| crystal | symmetry | theory | result |
|---|---|---|---|
| barium trimolybdate (BaMo3O10) | P2_1/c | r²SCAN | hole effective mass at 2° from the c axis 7.8 m₀; hole effective mass along b 27 m₀; hole eff. mass (2° from bc-plane normal) 35 m₀ |
| C6H5Ag2ClO5S | P2_1/c | r2SCAN+rVV10 | c-axis hole effective mass 1.5 m₀; hole effective mass along b 2.8 m₀ |
| FrAgPuS3 | Cmcm | r2SCAN+rVV10 | c-axis hole effective mass 0.72 m₀; hole effective mass along the a axis 3.7 m₀; hole effective mass along b 22 m₀ |
| TlGdZnS3 | Cmcm | r2SCAN+rVV10 | c-axis hole effective mass 0.78 m₀; hole effective mass along the a axis 0.84 m₀; hole effective mass along b 1.9 m₀ |
| MgPu2I6 | C2/m | r2SCAN+rVV10 | hole effective mass along b 5.6 m₀; valence-band hole effective mass at an angle of 3° to a 17 m₀ |
| Rb2Cd(SeO3)2 | R-3m | r²SCAN | hole effective mass in the ab plane 8.4 m₀ |
| Sc2Ti4O9 | Cc | r2SCAN+U | hole effective mass along b 5.4 m₀; hole effective mass mh* at 3° to the [10−1] axis 22 m₀ |
| SiSb2 | Pbam | r2SCAN+rVV10 | hole effective mass along the a axis 0.23 m₀; c-axis hole effective mass 0.59 m₀; hole effective mass along b 0.75 m₀ |
| K3Rh(C2O4)2Cl2·4H2O | C2/m | r²SCAN | hole effective mass along b 4.7 m₀; effective mass of holes at 26° to the ab-plane normal 5.0 m₀ |
| Rb2HPO4 | P2_1 | r²SCAN | valence-band hole effective mass at an angle of 7° to a 16 m₀ |
| CaMgTe2 | Pmmn | r2SCAN+rVV10 | hole effective mass along b 0.42 m₀; c-axis hole effective mass 0.65 m₀; hole effective mass along the a axis 0.80 m₀ |
| CaCuF6 | P-1 | r²SCAN | hole effective mass mh* at 16° to the [111] axis 3.5 m₀; hole effective mass mh* at 9° to the [01−1] axis 13 m₀; hole effective mass mh* at 17° to the [1−10] axis 32 m₀ |
| C4H5ErN2O7S | P2_1/c | r2SCAN+rVV10 | hole effective mass along b 1.1 m₀; c-axis hole effective mass 2.4 m₀ |
| BaSrYNbO6 | P222 | r²SCAN | hole effective mass along b 2.4 m₀; hole effective mass along the a axis 2.5 m₀; c-axis hole effective mass 5.0 m₀ |
| SrAgSbSe3 | P2_1/m | r2SCAN+rVV10 | hole effective mass along b 0.44 m₀; hole effective mass along the a axis 3.2 m₀ |
| K2ZnGeTe4 | I-42m | r2SCAN+rVV10 | hole effective mass in the ab plane 0.58 m₀; c-axis hole effective mass 0.86 m₀ |